{"compound": "orthorhombic TaMn6Ir6", "space_group": "Cmmm", "method": "r2SCAN meta-GGA", "unit-cell volume [Å³]": 740.0, "number of formula units Z": 4}
{"compound": "orthorhombic GeSi11", "space_group": "Pmm2", "method": "r2SCAN meta-GGA", "volume of the conventional unit cell [Å³]": 243.7, "number of atoms in the cell": 12, "volume per atom [Å³]": 20.31}
{"compound": "tetragonal FePt2Ni", "space_group": "P4/mmm", "method": "EAM (force field)", "cell volume V [Å³]": 50.90, "number of formula units Z": 1, "volume per atom [Å³]": 12.73}
{"compound": "tetragonal SrCaCu2O4", "space_group": "P4/mmm", "method": "DFT (PBE)", "unit cell volume [Å³]": 104.3, "number of formula units Z": 1}